Calculated properties

At the PBEsol level, HfRhIn5 (#123) shows a unit cell volume (7 atoms) of 148.0 Å³.
According to r²SCAN, LiMgLa2Rh2Si4 (C222) has a unit cell volume (20 atoms) of 368.1 Å³.
At the GFN1-xTB (tight binding) level, In2Ga3AlN6 (#156) shows a unit cell volume of 170.0 Å³ and a number of formula units Z of 1.
At the r²SCAN+rVV10 level, PtIn2Te5 (#164) shows a unit cell volume of 2048 Å³ and a number of formula units Z of 9.
According to PET-MAD-S 1.6 (machine-learned potential), Ca2Pt2GaSn3 (#8) has a unit cell volume (Z = 2) of 353.4 Å³.
According to MACE-MPA-0 (machine-learned potential), ordered Sr0.375Ca0.625 (#139) has a unit cell volume of 749.7 Å³ and a number of atoms in the cell of 16.
At the PET-OMat-S (machine-learned potential) level, ordered Mg0.25Cd0.5Zn0.25O (#156) shows a unit cell volume of 116.9 Å³ and a number of atoms in the cell of 8.
According to PBE, YFe(BO3)2 (#148) has a unit cell volume (hexagonal axes, Z = 3) of 319.2 Å³ and a volume per atom of 10.64 Å³.
According to WC, dhcp Al (P63/mmc) has a unit cell volume (4 atoms) of 65.14 Å³ and a volume per atom of 16.28 Å³.
According to PET-OMat-S (machine-learned potential), In7AlP7As (#6) has a unit cell volume of 416.5 Å³ and a number of formula units Z of 1.
At the PET-OMat-S (machine-learned potential) level, V4CP2N (#164) shows a unit cell volume (8 atoms) of 88.97 Å³.
At the r²SCAN level, VMo2 (#139) shows a unit cell volume of 88.59 Å³ and a number of formula units Z of 2.
According to PBE+D3(BJ), hexagonal gallium monosulfide has a unit cell volume of 174.3 Å³ and a number of formula units Z of 4.
According to MACE-MPA-0 (machine-learned potential), antimonic oxide (Sb2O5) (#65) has a unit cell volume (Z = 2) of 198.9 Å³.
At the MACE-MPA-0 (machine-learned potential) level, zinc metagermanate (ZnGeO3) (#15) shows a unit cell volume of 498.5 Å³ and a number of atoms in the cell of 40.
According to r²SCAN, MgPd2Pt (#225) has a unit cell volume of 246.9 Å³ and a number of formula units Z of 4.
At the SG4 level, ZrNb4 (#12) shows a unit cell volume (Z = 2) of 183.3 Å³.
At the r²SCAN+rVV10 level, C17H11NdO11 (P-1) shows a unit cell volume (80 atoms) of 782.4 Å³ and a volume per atom of 9.780 Å³.
At the vdW-DF-C09 level, cubic gallium(III) antimonide shows a unit cell volume of 234.6 Å³ and a number of atoms in the cell of 8.
At the OFR2 level, Ti3AlC (#221) shows a unit cell volume (Z = 1) of 71.71 Å³.
According to BEEF-vdW, AuGaSeTe (#187) has a unit cell volume of 253.3 Å³ and a number of atoms in the cell of 8.
According to r²SCAN+rVV10, B6P5N (#189) has a unit cell volume (12 atoms) of 192.6 Å³.
According to MACE-MPA-0+D3(BJ) (machine-learned potential), CdBi2O6 (#31) has a unit cell volume of 262.0 Å³ and a number of formula units Z of 2.
According to LDA+U, ZrSn2GeO8 (#35) has a unit cell volume of 278.0 Å³ and a number of atoms in the cell of 24.